| compound | symmetry | system | theory | remark | result |
|---|---|---|---|---|---|
| half-Heusler titanium cobalt antimonide | - | (001)-plane biaxial strain: -1.2% | LDA | - | computed bandgap 1.1 eV |
| RuIrAgCu | P3m1, trigonal | - | r2SCAN | - | compression modulus 205 GPa |
| NbIrSn | F-43m | - | PBE | - | calculated density 11.07 g/cc; E_compound − E_competing phases -151 meV atom⁻¹; atomisation energy per atom 6.36 eV/atom |
| BAsF₆ | R3̄, rhombohedral | - | r2SCAN | - | volume per atom 10 A^3/atom |
| Hf₂IrGe | P2₁/m, monoclinic | - | PBE | - | calculated density 13.44 g/cc; atomisation energy per atom 6.65 eV/atom; electronic DOS g(EF) 0.65 per eV per atom |
| CdSnS₂ | R3m, rhombohedral | using the CdZnS₂ cell parameters | PBEsol | - | min. optical phonon freq. at Γ (imag. as negative) 43.32 cm⁻¹ |
| PtHfSe₂S₂ | R3̄m, rhombohedral | - | HSE06 | - | computed bandgap 1.1 eV |
| KPdH₂ | Cmcm, orthorhombic | - | r2SCAN | - | calculated density 3.41 g/cc; E_compound − E_competing phases 289 meV atom⁻¹; atomisation energy per atom 2.43 eV/atom; electronic DOS g(EF) 0.20 per eV per atom |
| palladium | - | (001)-plane biaxial strain: +1.5% | GFN1-xTB (tight binding) | - | E_strained − E_unstrained -0.585 meV atom⁻¹; average in-plane stress (σxx + σyy)/2 (tensile > 0) -0.061 GPa |
| NaMoO₂ | R3̄m, rhombohedral | - | PBEsol | - | volume per atom 10 A^3/atom |
| sodium yttrium oxide | R3̄m, rhombohedral | - | PBEsol | - | computed bandgap 4.4 eV |
| ordered Ga₀.₂₅Al₀.₇₅N | I4̄2m, tetragonal | (100)-plane biaxial strain: -3% | PBEsol | doubtful | orientationally averaged effective hole mass (harmonic average) 0.632 m₀ |